- Sr5In2P6 (space group Pbam): r2SCAN+rVV10 energy above hull 0.0 meV/atom, cohesive energy 3.89 eV/atom, density 4.15 g/cm³
- Ag2ReBr6 (space group R-3): r2SCAN+rVV10 energy above hull 0.0 meV/atom, cohesive energy 3.01 eV/atom, density 6.06 g/cm³, formation energy with spin-orbit coupling -0.419 eV/atom
- Cs2C3HO3N3·2H2O (space group Imm2): DFT-r2SCAN energy above hull 3 meV/atom, cohesive energy 4.61 eV/atom, density 2.93 g/cm³
- Rb2MoCl6 (space group R-3m): r2SCAN+U+rVV10 energy above hull 0.0 meV/atom, density 3.27 g/cm³
- RbKSe2 (space group P-62m): r2SCAN+rVV10 energy above hull 22 meV/atom, cohesive energy 2.88 eV/atom, density 3.25 g/cm³
- C12H10BrNO (space group P-1): r2SCAN+rVV10 energy above hull 287 meV/atom, cohesive energy 5.04 eV/atom, density 1.68 g/cm³
- RbYMnWO6 (space group P2_1): r2SCAN+U energy above hull 27 meV/atom, density 5.97 g/cm³
- RbErMgCl6 (space group P-31c): r2SCAN+rVV10 (remark: 4f levels left out) energy above hull 21 meV/atom, density 3.00 g/cm³
- NaYPuBr6 (space group P-31c): r2SCAN+U energy above hull 1 meV/atom, density 4.51 g/cm³
- KMgZnBr5 (space group C2/c): r2SCAN+rVV10 energy above hull 26 meV/atom, cohesive energy 2.98 eV/atom, density 3.71 g/cm³
- K4Au2SbAs (space group Amm2): r2SCAN+rVV10 energy above hull 3 meV/atom, cohesive energy 2.74 eV/atom, density 5.02 g/cm³, formation energy with spin-orbit coupling -0.584 eV/atom
- VOF3 (vanadium oxytrifluoride) (space group P1): r2SCAN+rVV10 energy above hull 16 meV/atom, cohesive energy 4.96 eV/atom, density 3.41 g/cm³; vs experiment: VOF3 (phase not stated): density 2.459 g/cm³ (293 K, pycnometry)